formula; space group; functional; result
Hf2TaSe4Te2; P3m1; r2SCAN+rVV10; volume of the conventional unit cell (9 atoms) 233.5 Å³
Be2Ge3O8; Pmn21; r²SCAN; "volume of the unit cell 447.2 Å³; number of atoms in the cell 52"